Cd₂MnUO₆ (C2/c) was studied in r²SCAN+U, where its volumetric mass density equals 7.17 g/cm3 and its signed distance to the hull of all other phases (positive above) equals 27 meV/atom.
Within r²SCAN+rVV10, LiTaN₂ (R3̄m) is found to have a volumetric mass density of 8.70 g/cm3, a signed distance to the hull of all other phases (positive above) of 49 meV/atom and an E_coh per atom of 6.16 eV atom⁻¹.
Within r²SCAN+rVV10, BaAgSeF (P4/nmm) is found to have a volumetric mass density of 6.48 g/cm3, a signed distance to the hull of all other phases (positive above) of -64 meV/atom and an E_coh per atom of 4.55 eV atom⁻¹.
Within r2SCAN, W₄MnFeB₄ (P4/m) is found to have a volumetric mass density of 13.98 g/cm3, a signed distance to the hull of all other phases (positive above) of -5 meV/atom, an E_coh per atom of 6.86 eV atom⁻¹ and an electronic DOS g(E_F) of 0.24 per eV per atom.
Ni₄CdP₃ (Imm2) was studied in r2SCAN, where its volumetric mass density equals 7.08 g/cm3, its signed distance to the hull of all other phases (positive above) equals -1 meV/atom, its E_coh per atom equals 4.17 eV atom⁻¹ and its electronic DOS g(E_F) equals 0.41 per eV per atom.
Within r2SCAN, Co7Ge (P-6m2) is found to have a volumetric mass density of 9.16 g/cm3, a signed distance to the hull of all other phases (positive above) of 63 meV/atom, an E_coh per atom of 4.58 eV atom⁻¹ and an electronic DOS g(E_F) of 0.86 per eV per atom.
ScMgMn₆Ge₅ (R3m) was studied in r2SCAN, where its volumetric mass density equals 6.41 g/cm3, its signed distance to the hull of all other phases (positive above) equals 164 meV/atom, its E_coh per atom equals 3.59 eV atom⁻¹ and its electronic DOS g(E_F) equals 0.46 per eV per atom.
Within r²SCAN+rVV10, I2O3 (Cmcm) is found to have a volumetric mass density of 5.19 g/cm3, a signed distance to the hull of all other phases (positive above) of 255 meV/atom and an E_coh per atom of 2.28 eV atom⁻¹.
Within r2SCAN, YbAuSb (P6₃mc) is found to have a volumetric mass density of 11.30 g/cm3, an E_coh per atom of 3.57 eV atom⁻¹ and an electronic DOS g(E_F) of 0.15 per eV per atom.
Within r²SCAN+rVV10, CsP (P2₁2₁2₁) is found to have a volumetric mass density of 4.00 g/cm3, a signed distance to the hull of all other phases (positive above) of 5 meV/atom and an E_coh per atom of 2.74 eV atom⁻¹.
KClO₂ (Cmcm) was studied in r2SCAN, where its volumetric mass density equals 2.48 g/cm3, its signed distance to the hull of all other phases (positive above) equals 362 meV/atom and its E_coh per atom equals 2.73 eV atom⁻¹.
Ir₂BeGe₂ (P3̄m1) was studied in r2SCAN, where its volumetric mass density equals 12.32 g/cm3, its signed distance to the hull of all other phases (positive above) equals 188 meV/atom, its E_coh per atom equals 5.38 eV atom⁻¹ and its electronic DOS g(E_F) equals 0.37 per eV per atom.